Simulation summary

Task: estimate the r2SCAN with HSE06 band edges result for O on N's site in BeCN2 (I-42d) (remark: further charges may be stable).
Answer: zero phonon line (electron capture at charge 0) 3.00 eV, relaxation energy (electron capture at charge 0) 2.53 eV, mean phonon energy (electron capture at charge 0) 77 meV, lower bound on the Huang Rhys factor (electron capture at charge 0) 32.7 and classical barrier to nonradiative capture (electron capture at charge 0) 0.02 eV

Q: What does r2SCAN with HSE06 band edges give for a Sn atom occupying a Bi lattice site (Sn_Bi) in hexagonal Bi2O9Si3 (P63/m, #176)?
A: The zero phonon line (electron capture at charge 0) is 2.73 eV, the relaxation energy (electron capture at charge 0) is 1.16 eV, the mean phonon energy (electron capture at charge 0) is 66 meV, the lower bound on the Huang Rhys factor (electron capture at charge 0) is 17.6, the classical barrier to nonradiative capture (electron capture at charge 0) is 0.54 eV and the emission peak if radiative (electron capture at charge 0) is 1.58 eV.

Q: What does r2SCAN with HSE06 band edges give for interstitial O (O_i) in ecandrewsite (O3TiZn)?
A: The zero phonon line (electron capture at charge +1) is 3.66 eV.

Q: What does r2SCAN with HSE06 band edges give for a Cl atom occupying an O lattice site (Cl_O) in monoclinic lithium niobium oxide Li3NbO4 (P2/c, #13) (site 4g at 0.26 0.14 0.02) (remark: further charges may be stable)?
A: The zero phonon line (hole capture at charge 0) is 4.04 eV, the relaxation energy (hole capture at charge 0) is 1.21 eV, the mean phonon energy (hole capture at charge 0) is 66 meV, the lower bound on the Huang Rhys factor (hole capture at charge 0) is 18.2, the classical barrier to nonradiative capture (hole capture at charge 0) is 1.67 eV and the emission peak if radiative (hole capture at charge 0) is 2.84 eV.

Q: What does DD-RSH-CAM give for a vacant O site (Va_O) in zeta-Nb2O5 (site 8f at 0.11 0.45 0.97) (remark: further charges may be stable)?
A: The zero phonon line (hole capture at charge +1) is 3.91 eV, the relaxation energy (hole capture at charge +1) is 1.14 eV, the mean phonon energy (hole capture at charge +1) is 84 meV, the lower bound on the Huang Rhys factor (hole capture at charge +1) is 13.6, the classical barrier to nonradiative capture (hole capture at charge +1) is 1.69 eV and the emission peak if radiative (hole capture at charge +1) is 2.77 eV.

Task: estimate the r2SCAN with HSE06 band edges result for a N atom occupying an O lattice site (N_O) in orthorhombic lanthanum aluminum oxide La3AlO6 (Cmc21, #36) (site 4a at 0 0.45 0.69) (remark: further charges may be stable).
Answer: zero phonon line (electron capture at charge 0) 3.37 eV, relaxation energy (electron capture at charge 0) 1.19 eV, mean phonon energy (electron capture at charge 0) 51 meV, lower bound on the Huang Rhys factor (electron capture at charge 0) 23.6 and emission peak if radiative (electron capture at charge 0) 2.17 eV

Task: estimate the r2SCAN+rVV10 with HSE06 band edges result for Se vacancy in Ba6Te3SeS2 (C2/m) (remark: further charges may be stable).
Answer: zero phonon line (electron capture at charge +2) 1.30 eV, relaxation energy (electron capture at charge +2) 0.38 eV, mean phonon energy (electron capture at charge +2) 14 meV, lower bound on the Huang Rhys factor (electron capture at charge +2) 27.4, classical barrier to nonradiative capture (electron capture at charge +2) 0.56 eV and emission peak if radiative (electron capture at charge +2) 0.92 eV

Q: What does r2SCAN+rVV10 with HSE06 band edges give for a vacant Br site (Va_Br) in trigonal potassium indium bromide KInBr3 (P-3, #147) (site 6g at 0.09 0.39 0.12)?
A: The zero phonon line (hole capture at charge -1) is 2.20 eV, the relaxation energy (hole capture at charge -1) is 0.90 eV, the mean phonon energy (hole capture at charge -1) is 13 meV, the lower bound on the Huang Rhys factor (hole capture at charge -1) is 68.8, the classical barrier to nonradiative capture (hole capture at charge -1) is 0.47 eV and the emission peak if radiative (hole capture at charge -1) is 1.30 eV.

Q: What does r2SCAN+rVV10 with HSE06 band edges give for a vacant Sn site (Va_Sn) in tetragonal As22Ba13Si6Sn8 (I-42m, #121)?
A: The zero phonon line (electron capture at charge -1) is 0.77 eV, the relaxation energy (electron capture at charge -1) is 0.17 eV, the mean phonon energy (electron capture at charge -1) is 15 meV, the lower bound on the Huang Rhys factor (electron capture at charge -1) is 11.1, the classical barrier to nonradiative capture (electron capture at charge -1) is 0.54 eV and the emission peak if radiative (electron capture at charge -1) is 0.60 eV.

Task: estimate the r2SCAN with HSE06 band edges result for a Nb atom occupying a Ti lattice site (Nb_Ti) in monoclinic barium magnesium titanium nitride BaMg3TiN4 (Cm, #8) (remark: further charges may be stable).
Answer: zero phonon line (hole capture at charge 0) 2.72 eV, relaxation energy (hole capture at charge 0) 0.53 eV, mean phonon energy (hole capture at charge 0) 73 meV, lower bound on the Huang Rhys factor (hole capture at charge 0) 7.3, classical barrier to nonradiative capture (hole capture at charge 0) 2.27 eV and emission peak if radiative (hole capture at charge 0) 2.19 eV

Q: What does r2SCAN with HSE06 band edges give for a vacant As site (Va_As) in cubic ordered Ga0.875Al0.125As (F-43m, #216) (site 16e at 0.88 0.88 0.88) (remark: further charges may be stable)?
A: The zero phonon line (electron capture at charge 0) is 0.76 eV and the mean phonon energy (electron capture at charge 0) is 15 meV.

Task: estimate the r2SCAN with HSE06 band edges result for interstitial Ge (Ge_i) in monoclinic Ge2N6Sr5 (C2/c, #15) (remark: further charges may be stable).
Answer: zero phonon line (electron capture at charge +4) 1.64 eV and relaxation energy (electron capture at charge +4) 1.51 eV

Q: What does r2SCAN with HSE06 band edges give for a Sc antisite on the W site (Sc_W) in orthorhombic O12Sc2W3 (site 8d at 0.14 0.4 0.38) (remark: further charges may be stable)?
A: The zero phonon line (hole capture at charge -1) is 3.05 eV, the relaxation energy (hole capture at charge -1) is 1.20 eV, the mean phonon energy (hole capture at charge -1) is 61 meV, the lower bound on the Huang Rhys factor (hole capture at charge -1) is 19.7, the classical barrier to nonradiative capture (hole capture at charge -1) is 0.72 eV and the emission peak if radiative (hole capture at charge -1) is 1.85 eV.

Task: estimate the r2SCAN with HSE06 band edges result for a W atom occupying a Sb lattice site (W_Sb) in double perovskite O6SbSmSr2 (remark: further charges may be stable).
Answer: zero phonon line (hole capture at charge 0) 4.18 eV, relaxation energy (hole capture at charge 0) 0.97 eV, mean phonon energy (hole capture at charge 0) 84 meV, lower bound on the Huang Rhys factor (hole capture at charge 0) 11.6, classical barrier to nonradiative capture (hole capture at charge 0) 2.65 eV and emission peak if radiative (hole capture at charge 0) 3.21 eV

Task: estimate the r2SCAN+rVV10 with HSE06 band edges result for a Sn atom occupying a Sb lattice site (Sn_Sb) in stibioclaudetite (AsO3Sb) (P21/c, #14).
Answer: zero phonon line (electron capture at charge 0) 2.85 eV, relaxation energy (electron capture at charge 0) 0.78 eV, mean phonon energy (electron capture at charge 0) 61 meV, lower bound on the Huang Rhys factor (electron capture at charge 0) 12.7, classical barrier to nonradiative capture (electron capture at charge 0) 1.38 eV and emission peak if radiative (electron capture at charge 0) 2.07 eV

Q: What does r2SCAN with HSE06 band edges give for a vacant O site (Va_O) in double perovskite Ca2O6SbSc (site 4e at 0.36 0.21 0.05) (remark: further charges may be stable)?
A: The zero phonon line (electron capture at charge +1) is 2.93 eV, the relaxation energy (electron capture at charge +1) is 1.29 eV, the mean phonon energy (electron capture at charge +1) is 59 meV, the lower bound on the Huang Rhys factor (electron capture at charge +1) is 21.8, the classical barrier to nonradiative capture (electron capture at charge +1) is 0.52 eV and the emission peak if radiative (electron capture at charge +1) is 1.64 eV.

Q: What does r2SCAN with HSE06 band edges give for a Sr antisite on the Sc site (Sr_Sc) in orthorhombic strontium scandium gallium sulfide Sr2ScGaS5 (Cmc21, #36) (remark: further charges may be stable)?
A: The zero phonon line (electron capture at charge 0) is 2.38 eV, the relaxation energy (electron capture at charge 0) is 0.58 eV, the mean phonon energy (electron capture at charge 0) is 23 meV, the lower bound on the Huang Rhys factor (electron capture at charge 0) is 25.6, the classical barrier to nonradiative capture (electron capture at charge 0) is 1.39 eV and the emission peak if radiative (electron capture at charge 0) is 1.80 eV.

Q: What does r2SCAN with HSE06 band edges give for a Cr atom occupying a Cu lattice site (Cr_Cu) in wurtzite-stannite CdCu2GeS4?
A: The zero phonon line (hole capture at charge 0) is 0.92 eV, the relaxation energy (hole capture at charge 0) is 0.12 eV, the emission peak if radiative (hole capture at charge 0) is 0.80 eV and the emission width at 300 K (hole capture at charge 0) is 0.19 eV.

Task: estimate the DD-RSH-CAM result for a vanadium atom occupying a C lattice site in 4H-CSi (P63mc, #186) (site 2a at 0 0 0.19).
Answer: zero phonon line (electron capture at charge +2) 2.00 eV, relaxation energy (electron capture at charge +2) 0.37 eV, mean phonon energy (electron capture at charge +2) 68 meV, lower bound on the Huang Rhys factor (electron capture at charge +2) 5.4, classical barrier to nonradiative capture (electron capture at charge +2) 1.80 eV and emission peak if radiative (electron capture at charge +2) 1.63 eV

Q: What does r2SCAN with HSE06 band edges give for interstitial S (S_i) in tetragonal platinum sulfide PtS (P42/m, #84)?
A: The zero phonon line (hole capture at charge 0) is 0.85 eV, the relaxation energy (hole capture at charge 0) is 0.08 eV, the emission peak if radiative (hole capture at charge 0) is 0.77 eV and the emission width at 300 K (hole capture at charge 0) is 0.15 eV.

Q: What does r2SCAN with HSE06 band edges give for a C atom occupying an O lattice site (C_O) in rhombohedral rubidium samarium oxide RbSmO2 (R-3m, #166) (remark: further charges may be stable)?
A: The zero phonon line (electron capture at charge +1) is 2.82 eV, the mean phonon energy (electron capture at charge +1) is 41 meV and the emission peak if radiative (electron capture at charge +1) is 1.94 eV.

Task: estimate the r2SCAN with HSE06 band edges result for Li on Zn's site in ZnInGaO4 (Cmcm) (remark: further charges may be stable).
Answer: zero phonon line (electron capture at charge 0) 1.55 eV, relaxation energy (electron capture at charge 0) 1.01 eV, mean phonon energy (electron capture at charge 0) 49 meV, lower bound on the Huang Rhys factor (electron capture at charge 0) 20.5 and classical barrier to nonradiative capture (electron capture at charge 0) 0.07 eV

Q: What does r2SCAN with HSE06 band edges give for a N atom occupying an O lattice site (N_O) in tetragonal BiO8P2Y (I-4m2, #119) (site 8i at 0.17 0 0.66)?
A: The zero phonon line (electron capture at charge 0) is 4.41 eV, the relaxation energy (electron capture at charge 0) is 1.47 eV, the mean phonon energy (electron capture at charge 0) is 72 meV, the lower bound on the Huang Rhys factor (electron capture at charge 0) is 20.6 and the emission peak if radiative (electron capture at charge 0) is 2.93 eV.

Task: estimate the r2SCAN with HSE06 band edges result for a P antisite on the Al site (P_Al) in cubic ordered Ga0.875Al0.125P (F-43m, #216).
Answer: zero phonon line (electron capture at charge +2) 1.26 eV, relaxation energy (electron capture at charge +2) 0.27 eV, mean phonon energy (electron capture at charge +2) 33 meV, lower bound on the Huang Rhys factor (electron capture at charge +2) 8.2, classical barrier to nonradiative capture (electron capture at charge +2) 0.90 eV and emission peak if radiative (electron capture at charge +2) 0.99 eV

Task: estimate the r2SCAN+rVV10 with HSE06 band edges result for Tm on K's site in K3AlAs2 (P-1) (site 2i at 0.46 0.42 0.31) (remark: further charges may be stable).
Answer: zero phonon line (hole capture at charge +1) 0.64 eV and relaxation energy (hole capture at charge +1) 0.81 eV

Q: What does HSE06 give for a Ga atom occupying a Mo lattice site (Ga_Mo) in 2H-MoS2 (remark: further charges may be stable)?
A: The zero phonon line (electron capture at charge 0) is 1.11 eV, the relaxation energy (electron capture at charge 0) is 0.02 eV, the emission peak if radiative (electron capture at charge 0) is 1.09 eV and the emission width at 300 K (electron capture at charge 0) is 0.08 eV.

Task: estimate the r2SCAN with HSE06 band edges result for a vacant Ca site (Va_Ca) in monoclinic Ca3P14Si8 (P21/c, #14) (site 4e at 0.33 0.15 0.83) (remark: further charges may be stable).
Answer: zero phonon line (electron capture at charge -1) 1.01 eV, relaxation energy (electron capture at charge -1) 0.12 eV, mean phonon energy (electron capture at charge -1) 31 meV, lower bound on the Huang Rhys factor (electron capture at charge -1) 4.0, classical barrier to nonradiative capture (electron capture at charge -1) 1.60 eV and emission peak if radiative (electron capture at charge -1) 0.89 eV

Q: What does r2SCAN with HSE06 band edges give for interstitial Si (Si_i) in high-pressure clinoenstatite (MgO3Si)?
A: The zero phonon line (hole capture at charge +2) is 3.51 eV and the relaxation energy (hole capture at charge +2) is 2.70 eV.

Task: estimate the r2SCAN+rVV10 with HSE06 band edges result for N on Se's site in Mg2TeSe (I-42d) (remark: further charges may be stable).
Answer: zero phonon line (electron capture at charge 0) 2.48 eV, relaxation energy (electron capture at charge 0) 0.64 eV, mean phonon energy (electron capture at charge 0) 21 meV, lower bound on the Huang Rhys factor (electron capture at charge 0) 30.3, classical barrier to nonradiative capture (electron capture at charge 0) 1.31 eV and emission peak if radiative (electron capture at charge 0) 1.83 eV

Task: estimate the r2SCAN with HSE06 band edges result for interstitial O (O_i) in monoclinic CdSO4·H2O (P21/c, #14).
Answer: zero phonon line (hole capture at charge -1) 3.16 eV

Task: estimate the r2SCAN with HSE06 band edges result for a Cl atom occupying a S lattice site (Cl_S) in orthorhombic Ag2GeS3 (Cmc21, #36) (site 8b at 0.16 0.2 0.39) (remark: further charges may be stable).
Answer: zero phonon line (hole capture at charge -1) 1.18 eV, relaxation energy (hole capture at charge -1) 0.51 eV, mean phonon energy (hole capture at charge -1) 19 meV, lower bound on the Huang Rhys factor (hole capture at charge -1) 26.7, classical barrier to nonradiative capture (hole capture at charge -1) 0.22 eV and emission peak if radiative (hole capture at charge -1) 0.67 eV

Q: What does r2SCAN+rVV10 with HSE06 band edges give for a Cl atom occupying an O lattice site (Cl_O) in monoclinic C8H8O2 (P21/c, #14) (site 4e at 0.11 0.05 0.87) (remark: further charges may be stable)?
A: The zero phonon line (hole capture at charge 0) is 2.06 eV, the relaxation energy (hole capture at charge 0) is 0.32 eV, the mean phonon energy (hole capture at charge 0) is 124 meV, the emission peak if radiative (hole capture at charge 0) is 1.74 eV and the emission width at 300 K (hole capture at charge 0) is 0.47 eV.